Simulation summary

V3Ru5 [Cmmm] / r2SCAN / worst-axis resistivity scaling figure of merit ρ0 × λ: 15.0 ×10⁻¹⁶ Ω m²
FeCo5In4 [P4/mmm] / r2SCAN / net magnetic moment μ: 0.57 μB/atom
MnPd7 [Fm-3m] / r2SCAN / Raman efficiency of the strongest peak: 0 ×10⁻⁹ per cm per sr / Raman scattering efficiency integrated over the whole spectrum: 0 ×10⁻⁹ per cm per sr
barium uranate(IV) [Imma] / r²SCAN+U / energy above hull (E_hull): 0.0 meV/atom / crystallographic density Dx: 8.10 g/cc; vs measured: BaUO3 (cubic perovskite, Pm-3m): density = 8.25 g/cm³
KNaNdNbO5 [P4/nmm] / r2SCAN / effective mass of electrons: 0.87 m_0
indium tellurate [P321], fluorine-on-oxygen substitution, site 6g at 0.13 0.59 0.27, in the growth that favours it most / r²SCAN with HSE06 band edges (remark: further charges may be stable) / E_form (EF at midgap): -0.54 eV
TiCuAl2 [P4/mmm] / PBEsol (remark: without LO-TO splitting) / highest-frequency Γ mode without LO–TO splitting: 382 cm⁻¹
Ga2TeSe2 [I41md] / r2SCAN / rigidity modulus: 19 GPa / Young's modulus: 45 GPa
Ru2ZrSi [Fm-3m], electron carriers / r²SCAN + SOC (remark: The undoped crystal's own electrons and holes change the coefficient by 10 μV/K or more up to 10¹⁹ per cm³ at 600 K and up to 10²⁰ at 900 K, and the second set's often at heavier doping and lower temperature too. Those values, of which some even have their sign reversed, hang on the gap, and on giving electrons and holes the same relaxation time. HSE06 gives these bands a gap of 0.89 eV) / thermopower S with 1e+18 carriers/cm³ at 300 K: -657 μV/K / thermopower S with 1e+19 carriers/cm³ at 300 K: -462 μV/K / thermopower S with 1e+20 carriers/cm³ at 300 K: -269 μV/K / thermopower S with 1e+21 carriers/cm³ at 300 K: -103 μV/K
LaNiCu2Ga [Imm2] / r2SCAN / zz component of the La electric-field-gradient tensor in its principal axis system: 4.26 ×10²¹ V/m² / asymmetry parameter η of the La EFG tensor: 0.56 / size of the La NMR quadrupolar coupling CQ: 21.2 MHz / frequency of the uppermost La NQR line: 4.39 MHz / zz component of the Ni electric-field-gradient tensor in its principal axis system: -2.57 ×10²¹ V/m² / asymmetry parameter η of the Ni EFG tensor: 0.43
Cu2ZnSiSeS3 [Cm] / r2SCAN / elastic stiffness C46: -0.5 GPa
Sr2Ca3Sn4 [P2_1/c] / r2SCAN / computed energy gap: 0.00 eV
Fe2PdCu [P4mm], (201) surface plane / r2SCAN / E_surf: 1.99 J/m2
Fe5SiC [Cmc2_1] / r2SCAN / heat of formation: -0.07 eV atom⁻¹
CaSn4Se5 [Immm] / r²SCAN+rVV10 / rigidity modulus: 30.9 GPa / Young's modulus: 77.6 GPa / Poisson's ratio ν: 0.26 / crystallographic density Dx: 5.63 g/cc / incompressibility K: 53.1 GPa / universal elastic anisotropy index: 2.1
lanthanum antimonide [P4/mmm] / r²SCAN+rVV10 / average Bader volume per La atom: 24.2 Å3 / average Bader volume per Sb atom: 35.8 Å3
amorphous Sc2O3, Nb on Sc's site, mean over sites / HSE06 (remark: this method missed its lab check; a learned potential made the glass; only 3 of 6 sites gave a value) / vertical charge transition level above the VBM, charge -1 to 0: 3.73 eV / -1 → 0 charge transition level below the conduction band bottom, atoms fixed in the relaxed structure of charge state -1: 1.86 eV
Ta3Tc [P4/mmm], spin-orbit: if heavy / the Boltzmann equation for a metal (r²SCAN, scaled by Ziman's formula, with PBEsol's spin-orbit correction) / Ziman resistivity ρe-ph at T = 77 K: 1.24 μΩ-cm
RbK4CuO2S [P4/mmm] / PBEsol / average volume per atom: 26.6 Å^3/atom
ScAl [Pbam] / r2SCAN (remark: metallic, and in good metals electrons carry most of the heat) / B/G: 1.70 / speed of sound (longitudinal): 6.82 km/s / transverse sound velocity: 3.91 km/s / Debye velocity: 4.35 km/s / Debye temp.: 481 K / glass limit of κ_lat: 1.1 W/(m·K)
LaRh3Ge2 [P6/mmm] / r2SCAN / n(La 5d) per atom summed over filled states: 2.0 / normalized first moment of the occupied La 5d projected density of states about EF: -2.88 eV / n(La 4f) per atom summed over filled states: 0.2 / normalized first moment of the occupied La 4f projected density of states about EF: -2.06 eV / n(Rh 4d) per atom summed over filled states: 8.4 / normalized first moment of the occupied Rh 4d projected density of states about EF: -2.81 eV
Pt5AlTe2 [I4/mmm], (001) surface / r²SCAN+D4 / E_surf: 0.22 J/m2
Sn2GeSi2 [R-3m] / r2SCAN (remark: without LO-TO splitting) / highest-frequency Γ mode without LO–TO splitting: 402 cm⁻¹
TiCo3Al2 [P4/mmm] / LDA / density of states N(E) averaged over approximately EF ± 0.2 eV: 0.647 states/eV per atom / spin polarization near EF: 5.52 % / largest local spin magnetic moment μ_spin: 0.205 Bohr magnetons